DFT results

Q: What does r2SCAN give for HfTi2O (Cmmm)?
A: The elastic constant C11 is 292 GPa, the elastic constant C12 is 86.5 GPa, the elastic constant C13 is 59.7 GPa, the elastic constant C22 is 345 GPa, the elastic constant C23 is 97.4 GPa and the elastic constant C33 is 335 GPa.

Q: What does r2SCAN give for trigonal Pd3 Sn1 Ti2 (P-3m1)?
A: The total DOS at the Fermi energy calculated with SOC is 0.81 per eV per atom.

Q: What does r2SCAN+rVV10 give for monoclinic carbon tetrafluoride (C2/c)?
A: The principal component of the electric field gradient at the carbon site is -0.006 ×10²¹ V/m² and the asymmetry parameter η of the C EFG tensor is 0.91.

Task: estimate the r2SCAN+rVV10 with HSE06 band edges result for an orthorhombic KAs(001)/CsCl-type thallium chloride (110) junction.
Answer: VBO (KAs − TlCl) 2.09 eV and CBO (KAs − TlCl) 1.17 eV